monoclinic ZrO2 (P21/c), Sr on Zr's site next to Sr on Zr's site by PBE0 (remark: the host may rearrange around Sr_Zr–Sr_Zr(-2); the host may rearrange around Sr_Zr(0)) → binding energy of the complex for Sr_Zr²⁻ + Sr_Zr⁰ ⇌ (Sr_Zr-Sr_Zr)²⁻ (energy released on pairing) 1.06 eV